crystal; space group; case; theory; remark; result
(0001)-oriented lithium nickel borate surface; P-6, hexagonal; -; r2SCAN+U; -; surface energy per unit area 1.16 J/m^2
(VO)2P2O7; Pbcn; at 300 K; r2SCAN+U; -; "force from third-order IFCs as % of that from second-order IFCs at classical thermal displacements 13; percentage contribution of four-phonon processes to the scattering of heat-carrying phonons 9; coherence contribution to lattice thermal conductivity in percent 8"
InZnHgCuTe4; I-4, tetragonal; temperature: 300; derived from AMSET without the carriers' screening of phonons (r2SCAN's bands fitted to HSE06's, with spin-orbit coupling), and from the phonons' Boltzmann equation (r2SCAN); -; ZT_max (p-type, T = 900 K, κ_ph scaled from 300 K) 1.32
Fddd Sc2Te3(001) on P63/mmc AgAlO2(10-10); -; -; r2SCAN+rVV10 with HSE06 band edges; -; "valence band offset ΔE_v (positive if lower in AgAlO2) 2.44 eV; conduction band offset ΔE_c (positive if lower in AgAlO2) -0.10 eV"
Mg-Ag-Al compound Mg5Ag4Al; P4/mmm, tetragonal; -; r2SCAN; -; resistivity × MFP, worst axis 12.1 ×10⁻¹⁶ Ω m²
B2 CoGa; Pm-3m; +3% biaxial strain in the (111) plane, other dimensions held; PBEsol; without LO-TO splitting; top zone-centre optical mode 237 1/cm
BaGaSnH; P3m1; Sn vacancy; r2SCAN with HSE06 band edges; -; "(+1/0) level relative to the valence band maximum 0.06 eV; (+1/0) level's depth below the conduction band minimum 0.76 eV; (0/−1) level relative to the valence band maximum 0.36 eV; (0/−1) level's depth below the conduction band minimum 0.46 eV; (−1/−2) level relative to the valence band maximum 0.55 eV; (−1/−2) level's depth below the conduction band minimum 0.27 eV"
ThNi2Sn2; P4/nmm; -; r2SCAN; -; "mean Th Bader volume 23.5 Å³; mean Ni Bader volume 15.9 Å³; mean Sn Bader volume 21.5 Å³"
PdSrGe2Si; I4mm, tetragonal; -; r2SCAN; -; bulk modulus 85 GPa
Mg-Ga-Sn compound MgGa2Sn2; P4/mbm, tetragonal; -; r2SCAN; -; mean atomic volume 22.5 Å^3/atom
thallium plutonium tin chloride TlPuSn2Cl8; P-1, triclinic; -; r2SCAN+rVV10; -; electron effective mass m* 13.00 m_e
beryllium gallium oxide BeGa2O4; Pnma, orthorhombic; -; r2SCAN, Reuss's bound at 300 K; -; r2SCAN Reuss-averaged bulk modulus at 300 K 210.7 GPa
Pm-3m SrHg(110) on R-3m MgAl2Se4(0001); -; -; r2SCAN+rVV10; this method failed a lab check: work of separation; work of separation W_sep 0.393 J/m^2
Nb-Cu-Al compound NbCuAl; I4mm, tetragonal; -; PET-OMat-S (machine-learned potential); -; "single-crystal elastic constant C44 110.9 GPa; VRH Poisson's ratio 0.288; polycrystalline longitudinal elastic wave velocity v_l 6.026 km/s; isotropic aggregate V_S 3.287 km/s; Θ_D (elastic) 442.7 K"
V-Cr-Mn compound V2CrMn; F-43m, cubic; -; r2SCAN with spin–orbit coupling; -; "chromium orbital moment m_orb for S ∥ a -0.019 Bohr magnetons; manganese orbital moment m_orb for S ∥ a 0.003 Bohr magnetons"
Nb-W compound NbW3; P4/mmm, tetragonal; -; LDA; -; lowest q = 0 optical phonon frequency ν_opt (minus sign if imaginary) 150.2 1/cm
Ba2SrIn2As4; C2/m; electrons; HSE06 with spin–orbit coupling; -; "absolute Seebeck coefficient S(T = 600 K) at doping level N = 1e+18 cm⁻³ -544 μV K⁻¹; absolute Seebeck coefficient S(T = 600 K) at doping level N = 1e+19 cm⁻³ -351 μV K⁻¹; absolute Seebeck coefficient S(T = 600 K) at doping level N = 1e+20 cm⁻³ -175 μV K⁻¹; absolute Seebeck coefficient S(T = 600 K) at doping level N = 1e+21 cm⁻³ -28 μV K⁻¹"
Ni2Pt; Pnma; -; r2SCAN; -; "mean Ni Bader volume 10.2 Å³; mean Pt Bader volume 16.5 Å³"
film of AlGaN2 (100) [wurtzite (11-20)] on ZnAs (100); -; -; r2SCAN+rVV10; -; "work of separation W_sep 1.23 J/m^2; shortest nearest-neighbour distance across the interface 2.00 Å; dipole potential step across the interface -0.704 eV"
barium magnesium antimonide Ba2Mg2Sb3; C2/m, monoclinic; -; HSE06 with spin–orbit coupling; -; "S (undoped, highest-σ direction, 600 K) 75 μV K⁻¹; S (undoped, highest-σ direction, 900 K) 73 μV K⁻¹; thermoelectric power of the undoped crystal along its second-best conducting axis at 600 K -88 μV K⁻¹; Seebeck coefficient S of the undoped material at 600 K along the principal axis of lowest conductivity -57 μV K⁻¹; Seebeck coefficient S of the undoped material at 900 K along the principal axis of lowest conductivity -24 μV K⁻¹"
silver copper titanium sulfide Ag2CuTiS4; I-42m, tetragonal; chromium substitutional on titanium (Cr_Ti), 1 in every 4 substituted; r2SCAN; -; density of electronic states g(E) within roughly 0.4 eV on either side of the Fermi level 0.463 states/eV per atom
manganese silicide Mn5Si; Cmmm, orthorhombic; P = 2 GPa; PET-OMat-S (machine-learned potential); -; lowest q = 0 optical phonon frequency ν_opt (minus sign if imaginary) 155.6 1/cm
boron carbide; Cm, monoclinic; boron vacancy (V_B), Wyckoff position 2a (0.69, 0, 0.81); HSE06; further charges may be stable; "ZPL energy for electron capture by the 0 charge state 2.64 eV; d_FC (electron capture, initial charge state 0) 0.74 eV; average vibrational quantum for electron capture by a centre of charge 0 44 meV; lower bound to the Huang-Rhys S factor for electron capture at a centre in charge state 0 16.8; classical NMP barrier (e⁻ capture, initial charge state 0) 1.21 eV; emission maximum assuming radiative electron capture by a center of charge 0 1.90 eV"
yttrium vanadium fluoride YVF7; P2_1/c, monoclinic; -; r2SCAN+U; -; "maximum phonon frequency 737 1/cm; highest LO phonon frequency at Γ 737 1/cm; arithmetic mean of the phonon frequencies 295 1/cm; Debye temp. (from avg. phonon frequency) 566 K; largest frequency gap in the phonon band structure 57 1/cm; vibrational energy at 0 K 54.9 meV atom⁻¹"
ψ-In2Au3; -; -; r2SCAN; "has imaginary modes; without LO-TO splitting"; top zone-centre optical mode 147 1/cm
protactinium pentafluoride; I4/m, tetragonal; -; r2SCAN+rVV10 shifted to the HSE06 gap; -; "static index of refraction (electronic only) 1.58; optical permittivity ε_opt 2.48; n(589 nm) 1.59; birefringence in the long-wavelength limit 0.094; Δn at 589 nm 0.098; Abbe number V_d 65"
Hf-Ir-Zn compound Hf3IrZn2; P-3m1, trigonal; -; r2SCAN; -; "ε_2 at 0.5 eV excluding the intraband (Drude) term 45; ε_2 at 0.75 eV excluding the intraband (Drude) term 37; ε_2 at 1 eV excluding the intraband (Drude) term 41; ε_2 at 1.25 eV excluding the intraband (Drude) term 32; ε_2 at 1.5 eV excluding the intraband (Drude) term 30; ε_2 at 2 eV excluding the intraband (Drude) term 22"
Sc-Ti-Co compound ScTiCo2; P4/mmm, tetragonal; (1 1 0) surface, thickness t = 8.4 Å; PBEsol+DMFT; -; "maximum dynamically screened moment of a d shell in the paramagnetic state 0.238 Bohr magnetons; largest instantaneous d-shell magnetic moment 1.645 Bohr magnetons; quasiparticle mass enhancement 1.387"
NaO3; P21; at 20 GPa; AM05; -; calculated energy band gap 0.00 eV
Hf2NbAl; Cmcm; -2% uniaxial strain along [001]; MACE-MPA-0 (machine-learned potential); -; mean atomic volume 18.9 Å^3/atom
Hf2N2Se; P6_3/mmc, hexagonal; selenium vacancy (V_Se); r2SCAN with HSE06 band edges; further charges may be stable; "unpaired-spin count for q = +2 0.00; unpaired-spin count for q = +1 1; unpaired-spin count for q = 0 0.00"
barium zincate; Cmcm, orthorhombic; conduction-band electrons; HSE06 with spin–orbit coupling; -; "absolute Seebeck coefficient S(T = 900 K) at doping level N = 1e+18 cm⁻³ -506 μV K⁻¹; absolute Seebeck coefficient S(T = 900 K) at doping level N = 1e+19 cm⁻³ -311 μV K⁻¹; absolute Seebeck coefficient S(T = 900 K) at doping level N = 1e+20 cm⁻³ -139 μV K⁻¹"